Crystal, Space group, Functional, Result
CdMgAlGa3O8, R3m, PBEsol, "unit cell volume (hexagonal axes, 42 atoms) 450.1 Å³"
Bi4TeSe5, R3m, r2SCAN+D3(BJ), cell volume V (hexagonal axes) 898.0 Å³; number of atoms in the cell 30